{"compound": "WZn3N4", "space_group": "I-42m, No. 121", "method": "r2SCAN meta-GGA", "electron band mass [m_e]": 0.79}
{"compound": "TiRuAl2", "space_group": "F-43m", "method": "DFT-LDA", "electron band mass [m_e]": 0.41}
{"compound": "AlH3", "space_group": "R-3c, No. 167", "system": "P = 10 GPa", "method": "GLLB-SC", "electron band mass [m_e]": 0.38}
{"compound": "CrCdS2", "space_group": "I212121, No. 24", "method": "r2SCAN meta-GGA", "electron band mass [m_e]": 1.20}